r2SCAN+rVV10 predicts that Cl3 Hg1 Rb1 (No. 12) has an average volume per atom of 30.4 Å³/atom.

hybrid DFT (HSE06) gives Ge1 I2 (No. 166) an electronic part of the relative permittivity (εel) of 6.78, an index of refraction (n) of 2.60, a birefringence δ of 0.552, a sub-bandgap reflectance of 0.198 and an optical polarizability of 16.8 Å³ per formula unit.

hybrid DFT (HSE06) gives Rb2KNaH4 (Cmcm) a calculated minimum vertical gap between the valence and conduction bands of 3.86 eV and a bandgap calculated with spin–orbit coupling (SOC) of 3.80 eV.

r2SCAN+DMFT at 600 K with a fixed double counting predicts that Ge1 Mn6 Nb2 Ti4 (No. 166) (double counting: fixed, bands: r2scan, kelvin: 600) has a magnetic-ion contribution to the states at the poorer edge of the DMFT gap (0 if there is no gap or a wide band sets it) of 0.00 %.

rigid-ion Morse (force field) gives Ba2ZrSnO6 (Fm-3m) a maximum phonon frequency at Γ (simulation cell) of 875.1 cm^-1.

DFT (r2SCAN) gives Cs1 H4 N2 O2 P1 (No. 96) a highest polar LO phonon frequency of 3480 cm^-1.

r2SCAN+U predicts that Ca1 Cu1 O2 (No. 65) has a calculated Kane energy EP of the lowest direct interband transition of 0.00 eV, a calculated offset of the absorption edge above Eg of 0.49 eV, a birefringence value (Δn) at λ = 589 nm of 2.908 and a real refractive index (589 nm) of 3.53.

r2SCAN, against HSE06's band edges gives a gold interstitial defect (Au(i)) in ordered Mg0.5Zn0.5O (No. 156) a donor level below the CBM of 0.45 eV and a trap depth of the deepest defect level, relative to the nearest band edge of 0.45 eV.

MACE-MPA-0 (machine-learned potential) gives the (001) facet of lakargiite (CaZrO3) (5.6 Å slab) a surface energy of 1.03 J/m².

r2SCAN+rVV10 gives As2 S1 Se2 (No. 12) an elastic constant C44 of 36.5 GPa, an elastic constant C55 of 16.0 GPa, an elastic constant C66 of 14.1 GPa, an elastic constant C15 of 0.7 GPa, an elastic constant C25 of 4.8 GPa and an elastic constant C35 of -5.2 GPa.

r2SCAN+rVV10 shifted to the HSE06 gap predicts that BaAg2Se2 (I4/mmm) has a zero-frequency electronic refractive index of 2.80, an electronic part of the relative permittivity (εel) of 7.85, a real refractive index (589 nm) of 3.33, a long-wavelength birefringence of 0.308, a birefringence value (Δn) at λ = 589 nm of 0.475 and a direct absorption edge (α = 1 μm⁻¹) of 1.75 eV.

DFT (r2SCAN) predicts that IrAsSe (Pbca) has an energy above hull (E_hull) of 25 meV per atom, a cohesion energy of 4.77 eV atom⁻¹, a crystallographic density Dx of 10.57 g/cm3 and a ΔHf (incl. SOC) of -0.583 eV atom⁻¹. Measurements on IrAsSe (pyrite type, Pa-3) find a density of 10.97 g/cm³ (298 K, X-ray density).